First-principles data

At the r2SCAN+rVV10 level, C12H8F2N2 (P21/c) shows an electron effective mass along the b axis of 3.1 m₀ and an electron effective mass along the a axis of 10 m₀.